DFT results

When TiPdIn in Cmcm, #63 is calculated with LDA, the magnetic moment is 0.22 μB/formula unit.